Calculated properties

Crystal	Symmetry	Theory	Largest principal Born effective charge of Mo [e]
LiMo2O4	Imma	derived from Berry phases for the Born charges (r2SCAN+U)	8.22